DFT results

## monoclinic C12H12CuN12 [C2/c, #15]
HSE06 hybrid DFT results
magnitude of the largest Cu magnetic moment within atomic spheres: 0.64 Bohr magnetons

## shortite Na2Ca2(CO3)3, evaluated at temperature T = 300 K
r2SCAN meta-GGA results
thermal diffusivity of the lattice: 0.76 mm²/s
isochoric heat capacity Cv: 2.27 MJ/(m³ K)